Calculations on orthorhombic NbPd$_{2}$ in #71 with r²SCAN yield a number of electrons in occupied 4d states per Nb atom of 4.1, a centre of gravity of the occupied Nb 4d states with respect to the Fermi energy of -2.51 eV, a number of electrons in occupied 4d states per Pd atom of 9.2 and a centre of gravity of the occupied Pd 4d states with respect to the Fermi energy of -3.44 eV.
Calculations on tetragonal K$_{7}$O$_{2}$Br$_{3}$ in #139 with r2SCAN+rVV10 yield an energy above hull (E$_{hull}$) of 1 meV/atom, a cohesive energy of the solid of 2.98 eV per atom and a ρ$_{calc}$ of 2.60 g cm⁻³.
With r²SCAN, we obtain for the 121Sb Mössbauer spectrum of Ti5VSb2 in P-4m2 a chemical isomer shift of antimony with respect to InSb of 3.04 mm/s, a quadrupole coupling eQV_zz at the Sb site of 1.37 mm/s, a zz component of the Sb electric-field-gradient tensor in its principal axis system of -3.13 ×10²¹ V/m² and an EFG asymmetry parameter η at the Sb site of 0.18.
Calculations on pyroxene CaNiGe$_{2}$O$_{6}$ with r2SCAN+U yield a shear modulus of 55.3 GPa, an E of 143 GPa, a Poisson's ratio ν of 0.29, a ρ$_{calc}$ of 4.79 g cm⁻³, a bulk modulus (K) of 111 GPa and a universal anisotropy of 0.34.
Calculations on a vacancy on the C sublattice ($\mathrm{V_{C}}$) in trigonal carborundum in #156 (Wyckoff position 1c at (2/3, 1/3, 0.95), chemical potential limit giving the lowest defect formation energy) with r2SCAN with HSE06 band edges yield a midgap formation energy of 3.39 eV.
Calculations on MgCdS2 in Cm with PET-OMat-S (machine-learned potential) yield a cell volume per atom of 25 Å^3/atom.
Calculations on a delafossite copper aluminum dioxide(01$\bar{1}$2) slab in #166 with r²SCAN yield a surface formation energy of 1.1 J m⁻².
With r²SCAN, we obtain for orthorhombic Lu$_{3}$AlO$_{6}$ in #36 an rms displacement u$_{rms}$ of O along [100] at T = 298 K of 0.076 Å, an rms displacement u$_{rms}$ of O along [010] at T = 298 K of 0.073 Å and an rms vibrational amplitude of oxygen in the c direction at 298 K of 0.071 Å.
Calculations on triclinic BiVO(PO$_{4}$) in #2 with r2SCAN+U yield a CBM effective mass of 1.70 m₀.
With r²SCAN, we obtain for monoclinic Na$_{3}$CrTi$_{2}$S$_{6}$ in #12 a closest Cr–S contact distance of 2.43 Å, a closest Ti–S contact distance of 2.47 Å and a closest Na–S contact distance of 2.80 Å.
With r2SCAN+rVV10, we obtain for TaMo2Te4Se2 in R3m a tantalum 5d density of states at the Fermi energy per eV per tantalum atom of 0.89, a molybdenum 4d density of states at the Fermi energy per eV per molybdenum atom of 0.37, a tellurium 5s density of states at the Fermi energy per eV per tellurium atom of 0.005, a tellurium 5p density of states at the Fermi energy per eV per tellurium atom of 0.063 and a selenium 4p density of states at the Fermi energy per eV per selenium atom of 0.091.
Calculations on interstitial Ta in rhombohedral Sb2Te3 in R-3m with r2SCAN+rVV10 with HSE06 band edges yield a triple donor level (3+/2+) above E$_{v}$ of 0.08 eV and a triple donor level (3+/2+) below E$_{c}$ of 0.35 eV.
With r²SCAN, we obtain for L12 PdCu$_{3}$ in #221 a T$_{c}$ (μ* = 0.10) of 0.00 K and a T$_{c}$ (μ* = 0.16) of 0.00 K.
With r²SCAN, we obtain for monoclinic K$_{2}$TlGaSn$_{4}$ in #9 a compression modulus of 33 GPa.
With r²SCAN, we obtain for O3-NaTiO$_{2}$ in #166 a cell volume per atom of 10 Å^3/atom.
With r2SCAN with HSE06 band edges, we obtain for F on the O site ($\mathrm{F_{O}}$) in γ-BIBO (reduced coordinates (0.23, 0.58, 0.94), position 4e) a donor level (1+/0) above E$_{v}$ of 3.64 eV and a donor ionization energy (1+/0) of 1.29 eV.
With SG4, we obtain for pyrite-type palladium diselenide (pressurized to 16 GPa) a lowest zone-center optical phonon frequency (negative if imaginary) of 42.92 cm⁻¹.
Calculations on tetragonal K$_{2}$NaVOF$_{5}$ in #107 with r2SCAN+U yield a zz component of the O electric-field-gradient tensor in its principal axis system of -2.56 ×10²¹ V/m², an EFG asymmetry parameter η at the O site of 0.00, a size of the O NMR quadrupolar coupling C$_{Q}$ of 1.59 MHz and a highest O NQR frequency of 0.476 MHz.
With r²SCAN, we obtain for YScCo2Ga in Imm2 a number of electrons in occupied 4d states per Y atom of 2.3, a centre of gravity of the occupied Y 4d states with respect to the Fermi energy of -2.24 eV, a number of electrons in occupied 3d states per Sc atom of 1.8, a centre of gravity of the occupied Sc 3d states with respect to the Fermi energy of -1.74 eV, a number of electrons in occupied 3d states per Co atom of 7.9 and a centre of gravity of the occupied Co 3d states with respect to the Fermi energy of -1.88 eV.
Calculations on monoclinic HfTi$_{2}$Ni$_{3}$PdAs$_{4}$ in #6 with r²SCAN yield a ħω_p of 0.92 eV, a square root of the mean-square Fermi velocity of 1.69 ×10⁵ m/s, a figure of merit ρ$_{0λ}$ of 105 ×10⁻¹⁶ Ω m², a minimum plasma frequency of 0.67 eV, a largest intraband plasma frequency of 1.11 eV and a product of resistivity and electron mean free path along the most favourable axis of 67.5 ×10⁻¹⁶ Ω m².
With r2SCAN+rVV10, we obtain for monoclinic Ag$_{2}$S$_{2}$O$_{5}$ in #14 an E$_{form}$ of -1.0 eV per atom.
With r²SCAN, we obtain for tetragonal VMo$_{3}$N in #129 a compression modulus of 253 GPa.
Calculations on hexagonal Hf$_{2}$Zr$_{3}$Sb$_{3}$ in #193 with r²SCAN yield an absolute local spin moment on Zr including SOC of 0.19 μB and a net μ$_{spin}$ (SOC) of 1.01 μB per formula unit.
With GGA-PBEsol, we obtain for TaRuCoAl in Pmmm (on the lattice of TaRuCoCu) a computed energy gap of 0.0 eV.